First-principles data

According to r2SCAN, Dy3CuSiS7 [P6_3] has an average Dy Bader charge of 1.98 e, an average Cu Bader charge of 0.38 e, an average Si Bader charge of 2.71 e and an average S Bader charge of -1.29 e.

At the r2SCAN level, YAuGa [P6_3/mmc] shows an average Y Bader charge of 1.77 e, an average Au Bader charge of -1.59 e and an average Ga Bader charge of -0.18 e.

At the r2SCAN level, Sc4MgAl3 [P4/mmm] shows an average Sc Bader charge of 1.24 e, an average Mg Bader charge of 1.17 e and an average Al Bader charge of -2.04 e.

At the r2SCAN level, FrCuF3 [P4/mbm] shows an average Fr Bader charge of 0.94 e, an average Cu Bader charge of 1.35 e and an average F Bader charge of -0.76 e.

According to r²SCAN+rVV10, Tl2Ge3Cl8 [C2/m] has an average Tl Bader charge of 0.77 e, an average Ge Bader charge of 1.18 e and an average Cl Bader charge of -0.63 e.

At the r²SCAN+rVV10 level, SrPtSb [P-6m2] shows an average Sr Bader charge of 1.45 e, an average Pt Bader charge of -1.20 e and an average Sb Bader charge of -0.25 e.

At the r2SCAN level, SrAu2Al4 [Pnma] shows an average Sr Bader charge of 1.38 e, an average Au Bader charge of -3.24 e and an average Al Bader charge of 1.27 e.

According to r2SCAN, Ti7Zn3 [C2/m] has an average Ti Bader charge of 0.55 e and an average Zn Bader charge of -1.29 e.

At the r²SCAN+rVV10 level, Re2Te3Se [P-1] shows an average Re Bader charge of 0.39 e, an average Te Bader charge of -0.12 e and an average Se Bader charge of -0.43 e.

According to r2SCAN, La2Pt5Zn3 [Ibam] has an average La Bader charge of 1.71 e, an average Pt Bader charge of -0.93 e and an average Zn Bader charge of 0.41 e.

According to r²SCAN+rVV10, HgPtCl5 [C2/c] has an average Hg Bader charge of 0.92 e, an average Pt Bader charge of 0.89 e and an average Cl Bader charge of -0.36 e.

At the r²SCAN+U level, CsBaPuCl6 [P-31c] shows an average Cs Bader charge of 0.90 e, an average Ba Bader charge of 1.63 e, an average Pu Bader charge of 2.07 e and an average Cl Bader charge of -0.77 e.

At the r2SCAN level, Sc5Zn2Bi [I4/mcm] shows an average Sc Bader charge of 1.30 e, an average Zn Bader charge of -2.05 e and an average Bi Bader charge of -2.10 e.

At the r²SCAN+rVV10 level, Ca3AlSb3 [Cmce] shows an average Ca Bader charge of 1.43 e, an average Al Bader charge of 1.62 e and an average Sb Bader charge of -1.97 e.

According to r2SCAN, Sc2Ti2SbAs [I4mm] has an average Sc Bader charge of 1.43 e, an average Ti Bader charge of 0.64 e, an average Sb Bader charge of -2.07 e and an average As Bader charge of -2.07 e.

At the r2SCAN level, YNiSn [P-62m] shows an average Y Bader charge of 1.60 e, an average Ni Bader charge of -1.05 e and an average Sn Bader charge of -0.55 e.